Mg₄Rh₅In intermetallic (space group P4/mmm, tetragonal) was studied in r2SCAN, where its volume of the unit cell equals 151.0 Å³, its number of atoms in the cell equals 10 and its volume per atom equals 15.10 Å³.